First-principles data

WC predicts that intermetallic Fe9CoPt2 (space group C2/m, No. 12) (remark: another spin order may be lower) has a magnetic moment per formula unit of 27.01 μB. PBE+U gives CuMnVO4 (copper manganese vanadium oxide) (space group Cmcm, No. 63) a magnetic moment per formula unit of 0.00 μB. r²SCAN predicts that Sr5NiSn3O12 (strontium nickel tin oxide) (space group P31m, No. 157) (remark: another spin order may be lower) has a magnetic moment per formula unit of 2.00 μB. r2SCAN+rVV10 gives Sn17GeSe36 (space group P-3m1, No. 164) a magnetic moment per formula unit of 0.00 μB.